1. orthorhombic NbSi6Ta2 (C222, #21): r2SCAN plasma frequency 3.58 eV, rms Fermi velocity 4.74 ×10⁵ m/s, resistivity times mean free path 19.9 ×10⁻¹⁶ Ω m², lowest plasma frequency 3.16 eV, highest plasma frequency 4.17 eV, resistivity times mean free path along best axis 19.1 ×10⁻¹⁶ Ω m²
2. hexagonal Ir6TiW (P-6m2, #187): r2SCAN plasma frequency 4.76 eV, rms Fermi velocity 5.97 ×10⁵ m/s, resistivity times mean free path 13.5 ×10⁻¹⁶ Ω m², lowest plasma frequency 4.42 eV, highest plasma frequency 5.37 eV, resistivity times mean free path along best axis 10.3 ×10⁻¹⁶ Ω m²